DFT (r2SCAN) run on TiVN2 in P4/mmm finished: perceptual lightness L* = 82, redness (a*) = 0.00, CIELAB yellow-blue coordinate b* = 19, CIELAB chroma C* = 19
r2SCAN+rVV10 run on K2TlNpBr6 in #14 finished: Np magnetic moment = 3.76 μB